DFT results

formula & symmetry & method & unit cell volume [Å³] & number of atoms in the cell & volume per atom [Å³] \\
\hline
AgSbSe & Pnma & r2SCANh & 353.3 & 12 & 29.44 \\